Computed values

Task: estimate the HSE06 + spin-orbit coupling result for electrons in Sn3F8 [P21/c].
Answer: Seebeck coefficient at 900 K and a carrier concentration of 1e+18 cm⁻³ -706 μV/K, Seebeck coefficient at 900 K and a carrier concentration of 1e+19 cm⁻³ -508 μV/K, Seebeck coefficient at 900 K and a carrier concentration of 1e+20 cm⁻³ -312 μV/K and Seebeck coefficient at 900 K and a carrier concentration of 1e+21 cm⁻³ -127 μV/K

Task: estimate the HSE06 hybrid DFT result for In2BAlAs4 [R3m].
Answer: theoretical band gap 0.00 eV

Q: What does r2SCAN meta-GGA give for NbTi2Si6 [C222, #21]?
A: The spectral position of the reflectivity minimum is 660 nm and the reflectivity at the dip wavelength is 46 %.

Task: estimate the r2SCAN meta-GGA result for TaGe2 [P6222] (+0.75% shear strain between [0001] and [1-100]).
Answer: softest optical mode frequency at q = 0 (negative if unstable) 73.13 1/cm

Task: estimate the r2SCAN+D3(BJ)-ATM result for MgZnO2 [P-4m2].
Answer: volume 11.7 Å^3/atom

Q: What does DFT (PBEsol) give for Fe2YS3 [P-3m1, #164] (remark: not the ground state)?
A: The softest optical mode frequency at q = 0 (negative if unstable) is -63.50 1/cm.

Q: What does r2SCAN+rVV10 give for K2MgCl4 [I4/mmm]?
A: The formation energy relative to the convex hull is 14 meV per atom, the atomisation energy per atom is 3.55 eV atom⁻¹ and the mass density is 2.18 g/cm^3.

Task: estimate the r2SCAN meta-GGA result for a (11-2)-oriented Hf7N8 surface [P-1, #2].
Answer: surface energy σ 1.59 J/m²